First-principles data

We ran r2SCAN+rVV10 on LiCd2Zn2AlS6 in P1 and found that its cell volume (Z = 1) is 253.4 Å³ and its volume per atom is 21.12 Å³.

We ran DFT-r2SCAN on Ra2Ge in Fm-3m and found that its volume of the conventional unit cell (12 atoms) is 562.6 Å³.

When Co2NiSi6 in P-3m1 is calculated with SevenNet-0 (machine-learned potential), the unit-cell volume (Z = 1) is 117.1 Å³.

We ran MACE-MPA-0 (machine-learned potential) on bismuth oxyselenide (Bi2O2Se) in I4/mmm and found that its volume of the conventional unit cell (10 atoms) is 190.6 Å³.

When La11Mg9Co4 in Cmmm is calculated with DFT-r2SCAN, the volume of the conventional unit cell (Z = 2) is 1362 Å³.

We ran DFT-PBEsol on BaTlO3 in Pm-3m and found that its cell volume V (Z = 1) is 78.03 Å³.

When SrPbSSe in R3m is calculated with MACE-MPA-0 (machine-learned potential), the volume of the conventional unit cell (hexagonal axes) is 350.8 Å³ and the number of atoms in the cell is 12.

We ran DFT-r2SCAN on Ag2CdGeS2Se2 in Fmm2 and found that its unit-cell volume is 789.2 Å³, its number of formula units Z is 4 and its volume per atom is 24.66 Å³.

When LaSr4 in R-3m is calculated with DFT-r2SCAN, the conventional cell volume (hexagonal axes) is 755.6 Å³ and the number of atoms in the cell is 15.

We ran DFT-r2SCAN on RuAs in P63/mmc and found that its unit cell volume is 63.49 Å³ and its number of formula units Z is 2.

When CaCdHf2O6 in Imm2 is calculated with MS0, the unit-cell volume (Z = 2) is 254.3 Å³.

When Cd2HgTe3 in I-4m2 is calculated with r2SCAN+rVV10, the unit cell volume is 417.9 Å³ and the number of formula units Z is 2.

When ordered Ba0.5Ca0.5F in C2/m is calculated with r2SCAN0, the unit-cell volume (8 atoms) is 208.9 Å³.

We ran DFT-PBE on GeZrN2 in P-6m2 and found that its unit cell volume (4 atoms) is 52.50 Å³.

When TbPtSb in F-43m is calculated with PET-OMat-S (machine-learned potential), the volume of the unit cell (Z = 4) is 291.7 Å³ and the volume per atom is 24.31 Å³.

We ran DFT-PBEsol on Co2Rh3Al3 in P4/mmm and found that its conventional cell volume is 100.5 Å³, its number of atoms in the cell is 8 and its volume per atom is 12.56 Å³.

We ran TM on WRu5 in P-62m and found that its volume of the unit cell (6 atoms) is 83.40 Å³.

We ran rev-vdW-DF2 on BiSe in C2/m and found that its unit cell volume is 249.7 Å³, its number of atoms in the cell is 8 and its volume per atom is 31.21 Å³.

We ran rev-vdW-DF2 on CrTe3Se8 in P-3m1 and found that its unit-cell volume is 302.9 Å³ and its number of atoms in the cell is 12.

When K2CdSiO4 in Pc is calculated with DFT-r2SCAN, the volume of the unit cell (16 atoms) is 252.3 Å³.

We ran DFT-r2SCAN on Li2Zn3O4 in I-43m and found that its unit cell volume (72 atoms) is 769.0 Å³.

We ran DFT-PBEsol on WPt2Cu in Pmmm and found that its unit cell volume (Z = 1) is 56.91 Å³ and its volume per atom is 14.23 Å³.

We ran DFT (LDA) on Ti2NbAl5 in Pmmm and found that its unit cell volume is 123.1 Å³ and its number of formula units Z is 1.

We ran DFT-r2SCAN on Pd2AuInSn in P3m1 and found that its cell volume is 96.56 Å³ and its number of formula units Z is 1.

When Tl2CdZnF6 in Fm-3m is calculated with PBEsol+U, the unit cell volume is 614.4 Å³ and the number of formula units Z is 4.

When InAlPAs in P3m1 is calculated with DFT-PBE, the cell volume V is 99.29 Å³ and the number of formula units Z is 1.

When Ca7Zr3Sb2O18 in P3 is calculated with DFT-r2SCAN, the volume of the conventional unit cell is 394.5 Å³, the number of formula units Z is 1 and the volume per atom is 13.15 Å³.

We ran r2SCAN+rVV10 on CsTlSn2Te6 in P1 and found that its conventional cell volume (10 atoms) is 394.7 Å³.

We ran rigid-ion Morse (force field) on ordered Mg2Zr0.5Ti0.5O4 in P-1 and found that its unit-cell volume is 175.7 Å³ and its number of atoms in the cell is 14.

When ordered Ga0.5Al0.5Sb in I-42d is calculated with r2SCAN+rVV10, the cell volume is 461.1 Å³, the number of atoms in the cell is 16 and the volume per atom is 28.82 Å³.

When SrVO3F in P21/m is calculated with DFT-r2SCAN, the unit cell volume is 181.1 Å³, the number of formula units Z is 2 and the volume per atom is 15.09 Å³.

We ran SevenNet-l3i5 (machine-learned potential) on YVO3 in Pm-3m and found that its volume of the unit cell (5 atoms) is 58.75 Å³ and its volume per atom is 11.75 Å³.